When CoZn7 (space group Fm-3m) is calculated with r²SCAN + spin-orbit coupling, the total spin magnetisation (μ₀M_spin) is 0.12 T.
We ran r²SCAN + spin-orbit coupling on Cu2 Fe1 Pd3 (space group Cmmm, #65) and found that its total spin magnetisation (μ₀M_spin) is 0.59 T.
When NbVNi14 (space group P4/mmm) is calculated with r²SCAN + spin-orbit coupling, the total spin magnetisation (μ₀M_spin) is 0.31 T.
When WFe4Ni (space group F-43m) is calculated with r²SCAN + spin-orbit coupling, the total spin magnetisation (μ₀M_spin) is 1.27 T.
When Co2 Mg1 Ni2 Y1 (space group Imm2, #44) is calculated with r²SCAN + spin-orbit coupling, the total spin magnetisation (μ₀M_spin) is 0.46 T.
When B2 Fe3 Sc1 (space group P6/mmm, #191) is calculated with r²SCAN + spin-orbit coupling, the total spin magnetisation (μ₀M_spin) is 0.84 T.
We ran r²SCAN + spin-orbit coupling on RbTlMnBr6 (space group P-31c) and found that its total spin magnetisation (μ₀M_spin) is 0.11 T.
When Pt6 Rh5 V1 (space group Immm, #71) is calculated with r²SCAN + spin-orbit coupling, the total spin magnetisation (μ₀M_spin) is 0.05 T.
When Cu1 O6 Pd3 (space group P1, #1) is calculated with r²SCAN + spin-orbit coupling, the total spin magnetisation (μ₀M_spin) is 0.10 T.
When Au1 In1 Ni4 (space group F-43m, #216) is calculated with r²SCAN + spin-orbit coupling, the total spin magnetisation (μ₀M_spin) is 0.27 T.
When Fe5Pt4 (space group I4/mmm) is calculated with r²SCAN + spin-orbit coupling, the total spin magnetisation (μ₀M_spin) is 1.58 T.
When Ni7Pd3 (space group C2/m) is calculated with r²SCAN + spin-orbit coupling, the total spin magnetisation (μ₀M_spin) is 0.66 T.
We ran r²SCAN + spin-orbit coupling on Br6 Li2 Mn1 (space group P-31m, #162) and found that its total spin magnetisation (μ₀M_spin) is 0.15 T.
We ran r²SCAN + spin-orbit coupling on Al1 Cr1 Mn1 Nb1 (space group F-43m, #216) and found that its total spin magnetisation (μ₀M_spin) is 0.63 T.
When HfCo4Zn8 (space group I4/mmm) is calculated with r²SCAN + spin-orbit coupling, the total spin magnetisation (μ₀M_spin) is 0.38 T.
When Fe1 Ni1 P2 Y1 (space group I-4m2, #119) is calculated with r²SCAN + spin-orbit coupling, the total spin magnetisation (μ₀M_spin) is 0.30 T.
We ran r²SCAN + spin-orbit coupling on Co1 Fe2 Ni8 (space group C2/m, #12) and found that its total spin magnetisation (μ₀M_spin) is 1.34 T.
We ran r²SCAN + spin-orbit coupling on Co2 Pt3 Zn1 (space group P4/mmm, #123) and found that its total spin magnetisation (μ₀M_spin) is 0.70 T.
When LaMnCrO6 (space group P-31c) is calculated with r²SCAN + spin-orbit coupling, the total spin magnetisation (μ₀M_spin) is 0.42 T.
We ran r²SCAN + spin-orbit coupling on Co1 Pd1 Y2 (space group P4/mmm, #123) and found that its total spin magnetisation (μ₀M_spin) is 0.12 T.
We ran r²SCAN + spin-orbit coupling on Ir3 La2 Mn1 Sb4 (space group P-4m2, #115) and found that its total spin magnetisation (μ₀M_spin) is 0.21 T.
We ran r²SCAN + spin-orbit coupling on NaZnVF6 (space group P-31c) and found that its total spin magnetisation (μ₀M_spin) is 0.20 T.
When Cs2EuBr4 (space group I4/mmm) is calculated with r²SCAN + spin-orbit coupling, the total spin magnetisation (μ₀M_spin) is 0.27 T.
We ran r²SCAN + spin-orbit coupling on Co1 Ni1 Pd4 (space group Cmmm, #65) and found that its total spin magnetisation (μ₀M_spin) is 0.59 T.
We ran r²SCAN + spin-orbit coupling on Ti4Co9 (space group R-3m) and found that its total spin magnetisation (μ₀M_spin) is 0.79 T.
We ran r²SCAN + spin-orbit coupling on Ag1 Fe4 Zr1 (space group F-43m, #216) and found that its total spin magnetisation (μ₀M_spin) is 1.22 T.
We ran r²SCAN + spin-orbit coupling on Cr1 Ni5 (space group P-62m, #189) and found that its total spin magnetisation (μ₀M_spin) is 0.99 T.
When Fe6O7F5 (space group C2) is calculated with r²SCAN + spin-orbit coupling, the total spin magnetisation (μ₀M_spin) is 0.06 T.
When Ir2 Ni1 Pd1 (space group R-3m, #166) is calculated with r²SCAN + spin-orbit coupling, the total spin magnetisation (μ₀M_spin) is 0.13 T.
When VRu3 (space group P63/mmc) is calculated with r²SCAN + spin-orbit coupling, the total spin magnetisation (μ₀M_spin) is 0.06 T.
We ran r²SCAN + spin-orbit coupling on Mn1 Ni2 Rh1 (space group P4/mmm, #123) and found that its total spin magnetisation (μ₀M_spin) is 1.28 T.
We ran r²SCAN + spin-orbit coupling on KCuVCl5 (space group C2/c) and found that its total spin magnetisation (μ₀M_spin) is 0.12 T.